Calculated properties

Q: What does r2SCAN+rVV10 give for H1 Rb2 Sb1 Sn1 (P21/m, monoclinic) (for T = 300 K)?
A: The cubic forces at classical thermal displacements percent of harmonic is 25 and the tunnelling percent of conductivity is 11.

Task: estimate the r2SCAN+rVV10 result for Ba3 S7 Sn2 (P21/c, monoclinic) (for T = 300 K).
Answer: cubic forces at classical thermal displacements percent of harmonic 20, four phonon percent of heat carrying phonons scattering 19 and tunnelling percent of conductivity 43

Task: estimate the r2SCAN meta-GGA result for C49 hafnium disilicide (Cmcm, orthorhombic) (for T = 600 K).
Answer: cubic forces at classical thermal displacements percent of harmonic 20, four phonon percent of heat carrying phonons scattering 8 and tunnelling percent of conductivity 1

Q: What does r2SCAN meta-GGA give for As1 Mg1 P1 Si1 (Cc, monoclinic) (for T = 600 K)?
A: The cubic forces at classical thermal displacements percent of harmonic is 23, the four phonon percent of heat carrying phonons scattering is 12 and the tunnelling percent of conductivity is 2.

Task: estimate the r2SCAN meta-GGA result for Hf2 N2 S1 (P-3m1, trigonal) (for T = 300 K).
Answer: cubic forces at classical thermal displacements percent of harmonic 13, four phonon percent of heat carrying phonons scattering 5 and tunnelling percent of conductivity 1

Q: What does r2SCAN meta-GGA give for CdIn2S4 (Fd-3m) (at 600 K)?
A: The cubic forces at classical thermal displacements percent of harmonic is 27, the four phonon percent of heat carrying phonons scattering is 16 and the tunnelling percent of conductivity is 12.

Task: estimate the r2SCAN+rVV10 result for Nb3Te4 (P63/m) (at 300 K).
Answer: cubic forces at classical thermal displacements percent of harmonic 16, four phonon percent of heat carrying phonons scattering 3 and tunnelling percent of conductivity 4

Task: estimate the r2SCAN meta-GGA result for monoclinic fergusonite lutetium niobate (for T = 600 K).
Answer: cubic forces at classical thermal displacements percent of harmonic 20, four phonon percent of heat carrying phonons scattering 13 and tunnelling percent of conductivity 23

Task: estimate the r2SCAN meta-GGA result for dysprosium(III) sulfide (Pnma, orthorhombic) (for T = 600 K).
Answer: cubic forces at classical thermal displacements percent of harmonic 22, four phonon percent of heat carrying phonons scattering 12 and tunnelling percent of conductivity 21

Task: estimate the r2SCAN+rVV10 result for Ba6 S2 Se3 Te1 (C2/m, monoclinic) (for T = 600 K).
Answer: cubic forces at classical thermal displacements percent of harmonic 27, four phonon percent of heat carrying phonons scattering 14 and tunnelling percent of conductivity 14

Q: What does r2SCAN+U give for orthorhombic CrVO4 (Cmcm) (at 300 K)?
A: The cubic forces at classical thermal displacements percent of harmonic is 14, the four phonon percent of heat carrying phonons scattering is 3 and the tunnelling percent of conductivity is 1.

Task: estimate the r2SCAN meta-GGA result for Ce1 Hf7 O16 (P1, triclinic) (for T = 300 K).
Answer: cubic forces at classical thermal displacements percent of harmonic 12, four phonon percent of heat carrying phonons scattering 4 and tunnelling percent of conductivity 11

Q: What does r2SCAN meta-GGA give for Bi2 O9 W2 (Pbcn, orthorhombic) (for T = 300 K)?
A: The cubic forces at classical thermal displacements percent of harmonic is 13, the four phonon percent of heat carrying phonons scattering is 14 and the tunnelling percent of conductivity is 31.

Q: What does r2SCAN meta-GGA give for Ca1 Mg3 O12 Si4 (C2, monoclinic) (for T = 600 K)?
A: The cubic forces at classical thermal displacements percent of harmonic is 19, the four phonon percent of heat carrying phonons scattering is 12 and the tunnelling percent of conductivity is 29.

Q: What does r2SCAN meta-GGA give for Cd1 K6 O4 (P63mc, hexagonal) (for T = 300 K)?
A: The cubic forces at classical thermal displacements percent of harmonic is 30, the four phonon percent of heat carrying phonons scattering is 10 and the tunnelling percent of conductivity is 25.

Task: estimate the r2SCAN meta-GGA result for Fe2 Sc2 Zr3 (C2/m, monoclinic) (for T = 600 K).
Answer: cubic forces at classical thermal displacements percent of harmonic 21, four phonon percent of heat carrying phonons scattering 5 and tunnelling percent of conductivity 7